Computed values

With r²SCAN, we obtain for Rb4RuO4 [C2/m] a conventional cell volume of 382.3 Å³ and a number of formula units Z of 2.

With r²SCAN+SOC, we obtain for Cu3Au-type ZrIr3 a unit-cell volume (4 atoms) of 61.88 Å³ and a volume per atom of 15.47 Å³.

With MACE-MPA-0 (machine-learned potential), we obtain for In2PSb [Cm] a unit cell volume (16 atoms) of 497.4 Å³ and a volume per atom of 31.08 Å³.

With r²SCAN, we obtain for Zr4CN3 [R-3m] a unit cell volume (hexagonal axes, Z = 3) of 295.9 Å³.

Calculations on Ba2Pt6ZnSi [R-3m] with r²SCAN yield a cell volume V (hexagonal axes, Z = 3) of 642.9 Å³.

With MACE-MPA-0 (machine-learned potential), we obtain for CdZnO2 [P4/mmm] a unit cell volume of 48.23 Å³, a number of formula units Z of 1 and a volume per atom of 12.06 Å³.

With r²SCAN, we obtain for Ca4Ru3IrGa2Si2 [Fmm2] a unit-cell volume of 990.5 Å³, a number of atoms in the cell of 48 and a volume per atom of 20.63 Å³.

Calculations on Ta4VSi [Amm2] with r²SCAN yield a unit cell volume of 197.5 Å³ and a number of atoms in the cell of 12.

With r²SCAN, we obtain for PbPtN [P4_2/mmc] a conventional cell volume of 116.1 Å³ and a number of atoms in the cell of 6.

Calculations on V2Pt3Pd [Pmm2] with HSE12 yield a cell volume (Z = 1) of 84.58 Å³ and a volume per atom of 14.10 Å³.

With GGA-PBEsol, we obtain for Ge3Hf3N8 [Pm] a unit cell volume (Z = 1) of 198.4 Å³.

Calculations on Zn8SeTe7 [Pmm2] with GGA-PBEsol yield a unit cell volume of 434.9 Å³ and a number of formula units Z of 1.

Calculations on Sc2MgIr [P4/mmm] with r²SCAN yield a unit cell volume of 79.60 Å³, a number of atoms in the cell of 4 and a volume per atom of 19.90 Å³.

With HISS, we obtain for Ta4VMo [I4/mmm] a volume of the conventional unit cell (Z = 4) of 403.1 Å³.

With rev-vdW-DF2, we obtain for V2Sn3S3Se7 [P3m1] a unit cell volume (Z = 1) of 342.4 Å³ and a volume per atom of 22.83 Å³.

With GGA-PBE, we obtain for half-Heusler MnNiSb a unit cell volume (12 atoms) of 206.4 Å³.

Calculations on Ta5Ge3 [I4/mcm] with r²SCAN yield a cell volume of 528.0 Å³ and a number of formula units Z of 4.

Calculations on Y2TaReN6 [R3] with r²SCAN yield a volume of the unit cell (hexagonal axes) of 369.9 Å³, a number of atoms in the cell of 30 and a volume per atom of 12.33 Å³.

Calculations on GaV(BO3)2 [R-3] with r²SCAN yield a volume of the conventional unit cell (hexagonal axes, Z = 3) of 263.1 Å³.

Calculations on BaTiP2 [Cmcm] with GGA-PBEsol yield a unit-cell volume of 369.6 Å³ and a number of atoms in the cell of 16.

With r²SCAN, we obtain for Nb3Ir [Pm-3n] a unit cell volume of 136.5 Å³ and a number of formula units Z of 2.

Calculations on Ni5Zn2Al3 [P4/mmm] with PET-OMat-S (machine-learned potential) yield a unit cell volume (Z = 1) of 120.2 Å³.

Calculations on Lu2NiO5 [P-1] with r²SCAN+U yield a cell volume V (Z = 2) of 193.4 Å³.

Calculations on boron nitride (BN) [Fmm2] with vdW-DF-cx yield a volume of the unit cell of 71.12 Å³ and a number of formula units Z of 4.

With r²SCAN, we obtain for indium niobate (InNbO4) [P2/c] a unit-cell volume of 145.1 Å³, a number of atoms in the cell of 12 and a volume per atom of 12.09 Å³.

Calculations on ScAuZn2 [Fm-3m] with r²SCAN yield a cell volume V (16 atoms) of 256.8 Å³ and a volume per atom of 16.05 Å³.

Calculations on ZrCu5Ga [P4/mmm] with HSE (remark: doubtful: it relaxed to a cell whose proportions differ from the given one's by over 8%) yield a cell volume V (Z = 1) of 104.3 Å³.

With r²SCAN+D4, we obtain for hausmannite (manganese(II,III) oxide) a conventional cell volume of 310.5 Å³ and a number of atoms in the cell of 28.

With SevenNet-l3i5 (machine-learned potential), we obtain for CePdBi [F-43m] a volume of the conventional unit cell of 324.6 Å³ and a number of atoms in the cell of 12.

Calculations on manganosite (manganese(II) oxide) with r²SCAN+U+rVV10 yield a cell volume V of 86.80 Å³, a number of formula units Z of 4 and a volume per atom of 10.85 Å³.

With r²SCAN, we obtain for Na2BaCuGaSi3 [Pmn21] a volume of the conventional unit cell of 378.1 Å³ and a number of atoms in the cell of 16.

Calculations on Li2SrCaMg2Si2N6 [C2] with r²SCAN yield a unit-cell volume of 335.3 Å³, a number of atoms in the cell of 28 and a volume per atom of 11.97 Å³.